First-principles data

AgPdMoCl6 in P312 was studied in r²SCAN+U+rVV10, where its formation energy per atom equals -0.90 eV atom⁻¹. CuGeS₇Sm₃ in P6₃ was studied in DFT-r2SCAN (remark: without LO-TO splitting), where its highest optical phonon frequency at Γ equals 429 cm^-1. BaF₆KLiZn in F-43m was studied in DFT-r2SCAN, where its theoretical density equals 4.63 g/cc, its energy relative to competing phases equals -1 meV atom⁻¹ and its cohesive energy of the solid equals 4.44 eV atom⁻¹. Within DFT-HSE06, ZnMoTeO6 in P21212 is found to have a calculated minimum direct band gap of 4.51 eV, a theoretical density of 5.19 g/cc and an energy relative to competing phases of 17 meV atom⁻¹. Experimentally, it has a density of 5.3 g/cm³ (orthorhombic, directly measured, not from cell).